| Compound | Symmetry | Functional | Result |
|---|---|---|---|
| Ag6ZnF12 | R-3, no. 148 | r²SCAN | rms displacement along one axis at 298 K (Ag) 0.119 Å; rms displacement along one axis at 298 K (Zn) 0.097 Å; rms displacement along one axis at 298 K (F) 0.145 Å |
| RaPbSi2O6 | Cmcm, no. 63 | r²SCAN | rms displacement along one axis at 298 K (Ra) 0.090 Å; rms displacement along one axis at 298 K (Pb) 0.090 Å; rms displacement along one axis at 298 K (Si) 0.079 Å; rms displacement along one axis at 298 K (O) 0.120 Å |
| Y2MoO6 | C2/c | r²SCAN | rms displacement along one axis at 298 K (Y) 0.070 Å; rms displacement along one axis at 298 K (Mo) 0.066 Å; rms displacement along one axis at 298 K (O) 0.086 Å |
| DyZnPO | R-3m | r²SCAN | rms displacement along one axis at 298 K (Dy) 0.067 Å; rms displacement along one axis at 298 K (Zn) 0.091 Å; rms displacement along one axis at 298 K (P) 0.076 Å; rms displacement along one axis at 298 K (O) 0.077 Å |
| Hf5Si3 | P63/mcm | r²SCAN | rms displacement along one axis at 298 K (Hf) 0.061 Å; rms displacement along one axis at 298 K (Si) 0.069 Å |
| ordered Ba0.8Ca0.2Te | R-3m, no. 166 | r²SCAN+rVV10 | rms displacement along one axis at 298 K (Ba) 0.109 Å; rms displacement along one axis at 298 K (Ca) 0.118 Å; rms displacement along one axis at 298 K (Te) 0.110 Å |
| Ca3GaAs3 | Pnma, no. 62 | r²SCAN | rms displacement along one axis at 298 K (Ca) 0.104 Å; rms displacement along one axis at 298 K (Ga) 0.094 Å; rms displacement along one axis at 298 K (As) 0.093 Å |
| La2ZnTiO6 (lanthanum zinc titanate) | P2_1/c, no. 14 | r²SCAN | rms displacement along one axis at 298 K (La) 0.077 Å; rms displacement along one axis at 298 K (Zn) 0.074 Å; rms displacement along one axis at 298 K (Ti) 0.065 Å; rms displacement along one axis at 298 K (O) 0.086 Å |
| Sr2InF7 | P21/c | r²SCAN | rms displacement along one axis at 298 K (Sr) 0.087 Å; rms displacement along one axis at 298 K (In) 0.076 Å; rms displacement along one axis at 298 K (F) 0.111 Å |
| La3Ga5ZrO14 | P321, no. 150 | r²SCAN | rms displacement along one axis at 298 K (La) 0.081 Å; rms displacement along one axis at 298 K (Ga) 0.077 Å; rms displacement along one axis at 298 K (Zr) 0.072 Å; rms displacement along one axis at 298 K (O) 0.100 Å |
| KTlBr4 | Pnna, no. 52 | r²SCAN+rVV10 | rms displacement along one axis at 298 K (K) 0.196 Å; rms displacement along one axis at 298 K (Tl) 0.186 Å; rms displacement along one axis at 298 K (Br) 0.216 Å |
| BaMn2Sn2 | I4/mmm, no. 139 | r²SCAN | rms displacement along one axis at 298 K (Ba) 0.099 Å; rms displacement along one axis at 298 K (Mn) 0.112 Å; rms displacement along one axis at 298 K (Sn) 0.102 Å |
| Ni (nickel) | - | r²SCAN | rms displacement along one axis at 298 K (Ni) 0.066 Å |
| TaBe3 | R-3m | r²SCAN | rms displacement along one axis at 298 K (Ta) 0.049 Å; rms displacement along one axis at 298 K (Be) 0.073 Å |
| K3AcBi2S6 | C2/m | r²SCAN+rVV10 | rms displacement along one axis at 298 K (K) 0.130 Å; rms displacement along one axis at 298 K (Bi) 0.111 Å; rms displacement along one axis at 298 K (Ac) 0.098 Å; rms displacement along one axis at 298 K (S) 0.109 Å |
| Al4C2SeS | I-4, no. 82 | r²SCAN | rms displacement along one axis at 298 K (Al) 0.073 Å; rms displacement along one axis at 298 K (C) 0.071 Å; rms displacement along one axis at 298 K (Se) 0.070 Å; rms displacement along one axis at 298 K (S) 0.072 Å |
| half-Heusler YNiBi | F-43m | r²SCAN | rms displacement along one axis at 298 K (Y) 0.076 Å; rms displacement along one axis at 298 K (Ni) 0.086 Å; rms displacement along one axis at 298 K (Bi) 0.073 Å |
| Sc4Se5S | C2/m | r²SCAN | rms displacement along one axis at 298 K (Sc) 0.095 Å; rms displacement along one axis at 298 K (Se) 0.096 Å; rms displacement along one axis at 298 K (S) 0.087 Å |
| Na2CoCl4 (sodium tetrachlorocobaltate) | Pnma, no. 62 | r²SCAN+U | rms displacement along one axis at 298 K (Na) 0.175 Å; rms displacement along one axis at 298 K (Co) 0.149 Å; rms displacement along one axis at 298 K (Cl) 0.165 Å |
| FeOF (iron oxyfluoride) | Pnma, no. 62 | r²SCAN+U | rms displacement along one axis at 298 K (Fe) 0.076 Å; rms displacement along one axis at 298 K (O) 0.088 Å; rms displacement along one axis at 298 K (F) 0.092 Å |
| Sr6YCr(BO3)6 | R-3, no. 148 | r²SCAN+U | rms displacement along one axis at 298 K (Sr) 0.084 Å; rms displacement along one axis at 298 K (Y) 0.072 Å; rms displacement along one axis at 298 K (Cr) 0.064 Å; rms displacement along one axis at 298 K (B) 0.076 Å; rms displacement along one axis at 298 K (O) 0.090 Å |
| MnScO3 | P63cm | r²SCAN+U | rms displacement along one axis at 298 K (Mn) 0.066 Å; rms displacement along one axis at 298 K (Sc) 0.064 Å; rms displacement along one axis at 298 K (O) 0.072 Å |
| OsSbTe | P2_1/c, no. 14 | r²SCAN | rms displacement along one axis at 298 K (Os) 0.053 Å; rms displacement along one axis at 298 K (Sb) 0.061 Å; rms displacement along one axis at 298 K (Te) 0.059 Å |
| monoclinic triiron tetraselenide | - | r²SCAN+rVV10 | rms displacement along one axis at 298 K (Fe) 0.118 Å; rms displacement along one axis at 298 K (Se) 0.095 Å |
| B2 ErZn | - | r²SCAN | rms displacement along one axis at 298 K (Er) 0.095 Å; rms displacement along one axis at 298 K (Zn) 0.115 Å |
| Ag3VSe4 | P-43m | r²SCAN+rVV10 | rms displacement along one axis at 298 K (Ag) 0.200 Å; rms displacement along one axis at 298 K (V) 0.126 Å; rms displacement along one axis at 298 K (Se) 0.164 Å |
| Mn4Ta2O9 | P-3c1, no. 165 | r²SCAN+U | rms displacement along one axis at 298 K (Mn) 0.082 Å; rms displacement along one axis at 298 K (Ta) 0.063 Å; rms displacement along one axis at 298 K (O) 0.082 Å |
| RbBaPO4 (rubidium barium phosphate) | Pnma, no. 62 | r²SCAN | rms displacement along one axis at 298 K (Rb) 0.110 Å; rms displacement along one axis at 298 K (Ba) 0.094 Å; rms displacement along one axis at 298 K (P) 0.082 Å; rms displacement along one axis at 298 K (O) 0.112 Å |
| BaZn2As2 | P-3m1 | r²SCAN | rms displacement along one axis at 298 K (Ba) 0.097 Å; rms displacement along one axis at 298 K (Zn) 0.108 Å; rms displacement along one axis at 298 K (As) 0.089 Å |
| CsAgCl2 | Cmcm, no. 63 | r²SCAN+rVV10 | rms displacement along one axis at 298 K (Cs) 0.162 Å; rms displacement along one axis at 298 K (Ag) 0.182 Å; rms displacement along one axis at 298 K (Cl) 0.161 Å |
| CrAsTe | Pca2_1, no. 29 | r²SCAN | rms displacement along one axis at 298 K (Cr) 0.075 Å; rms displacement along one axis at 298 K (As) 0.079 Å; rms displacement along one axis at 298 K (Te) 0.075 Å |
| ordered MgSe0.75S0.25 | Pm-3m, no. 221 | r²SCAN | rms displacement along one axis at 298 K (Mg) 0.109 Å; rms displacement along one axis at 298 K (Se) 0.084 Å; rms displacement along one axis at 298 K (S) 0.092 Å |